Computed values

r2SCAN gives MgNb2N3 [P63/mcm] a total spin moment per formula unit of 0.00 μB.
r2SCAN predicts that orthorhombic Co1 Cu1 Ni2 [Pmmm] has a total magnetic moment per formula unit of 3.21 μB.
LDA (VWN) gives CuRuCoNi [F-43m] (remark: another spin order may be lower) a net moment of 2.98 μB per formula unit.
HSEsol gives tetragonal Br4 I2 Pd1 Rb2 [I4/mmm] a magnetic moment of 0.00 μB/formula unit.
r2SCAN predicts that TiCoPt6 [P4/mmm] has a total spin moment of 3.23 μB/formula unit.
r2SCAN gives orthorhombic Ge1 O12 V5 [Cmmm] a magnetic moment per formula unit of 5.00 μB.
PBE gives BaSrRuTiO6 [F-43m] (remark: doubtful; another spin order may be lower) a net magnetic moment per formula unit of 2.0 μB.
PBE+U gives monoclinic F7 Li3 Mn2 [C2/c] a net magnetic moment of 0.00 μB per formula unit.
r2SCAN+U predicts that raspite (PWO) [P2₁/c] has a net magnetic moment of 0.00 μB/formula unit.
r2SCAN gives tetragonal Ce1 O1 S2 Sn1 [P4/nmm] (remark: the magnetic order is undecided) a net moment per formula unit of 0.59 μB.
LDA predicts that tetragonal Fe2 Mn1 Pd5 Pt2 [P4mm] (remark: another spin order may be lower) has a total spin moment of 11.61 μB/formula unit.
r2SCAN gives Pd2AsTe [P-6m2] a magnetic moment per formula unit of 0.00 μB.
r2SCAN gives trigonal Fe5 Ge1 [P3̄m1] a magnetic moment of 12.87 μB per formula unit.
LDA gives Eu3Sb4S9 [Pnma] a magnetic moment of 20.59 μB/formula unit.
r2SCAN predicts that orthorhombic Ge1 O2 Si2 [P222₁] has a magnetic moment of 0.00 μB per formula unit.
vdW-DF-C09 predicts that triclinic Nb1 Ni1 O6 V1 [P1] (remark: another spin order may be lower) has a net magnetic moment per formula unit of 2.00 μB.
WC predicts that orthorhombic Co1 Cu1 Ni1 [Imm2] (remark: another spin order may be lower) has a net magnetic moment of 2.23 μB/formula unit.
r2SCAN predicts that PdCo4 [I4/m] has a magnetic moment of 7.67 μB/formula unit.
r2SCAN gives tetragonal K1 Mo8 O12 Sr1 [P4/m] (remark: the magnetic order is undecided) a magnetic moment of 0.00 μB/formula unit.
r2SCAN predicts that orthorhombic Ag5 Ca1 In1 [Pnma] has a net moment of 0.00 μB/formula unit.
HSE06 gives wurtzite gallium(III) phosphide [P6₃mc] a magnetic moment of 0.00 μB per formula unit.
r2SCAN+U+rVV10 predicts that Ni2TiRe2TeO14 [R3] has a total magnetic moment of 0.00 μB per formula unit.
r2SCAN gives monoclinic Fe1 O6 Sr2 Ta1 [P2₁/c] (remark: not the ground state) a magnetic moment of 5.0 μB per formula unit.
PBE predicts that rhombohedral Fe3 Ru3 S8 [R3̄m] (remark: another spin order may be lower) has a total magnetic moment of 5.36 μB per formula unit.
r2SCAN gives rhombohedral samarium oxyfluoride [R3̄m] (remark: 4f moments left out) a total magnetic moment of 0.00 μB/formula unit.
r2SCAN+D4 predicts that trigonal Bi4 Si1 Te7 [P3̄m1] has a net moment of 0.00 μB per formula unit.
r2SCAN predicts that triclinic Cu1 Mn2 O6 Ti1 [P1̄] (remark: the magnetic order is undecided) has a net moment per formula unit of 0.00 μB.
LDA gives tetragonal Co1 In1 Pt6 [P4/mmm] (remark: not the ground state) a magnetic moment of 2.93 μB per formula unit.
r2SCAN predicts that tetragonal P2 Rh2 Y1 [I4/mmm] has a total spin moment of 0.00 μB per formula unit.
r2SCAN+U predicts that monoclinic Li5 Mn4 O10 [C2] (remark: the magnetic order is undecided) has a total magnetic moment per formula unit of 1.00 μB.
HISS gives tetragonal Co1 Pd3 [I4/mmm] a total magnetic moment of 3.17 μB per formula unit.
r2SCAN gives ThOs2 [Fd-3m] a total spin moment of 0.00 μB/formula unit.